We ran r2SCAN on orthorhombic Sr3Mg2In3 (Immm, no. 71) and found that its interband ε2 at 0.5 eV is 49, its interband ε2 at 0.75 eV is 63, its interband ε2 at 1 eV is 35, its interband ε2 at 1.25 eV is 24, its interband ε2 at 1.5 eV is 24 and its interband ε2 at 2 eV is 17.
When orthorhombic Cu2AsSeS2 (Cmc21, no. 36) is calculated with r2SCAN, the interband ε2 at 3 eV is 10 and the interband ε2 at 5 eV is 3.3.
We ran r2SCAN on monoclinic Ba4RhAg2 (C2/m, no. 12) and found that its interband ε2 at 3 eV is 8.0 and its interband ε2 at 5 eV is 2.5.
We ran r2SCAN on TiTa3C4 (Pm-3m) and found that its interband ε2 at 0.5 eV is 16, its interband ε2 at 0.75 eV is 9.0, its interband ε2 at 1 eV is 8.8, its interband ε2 at 1.25 eV is 8.0, its interband ε2 at 1.5 eV is 8.2 and its interband ε2 at 2 eV is 7.7.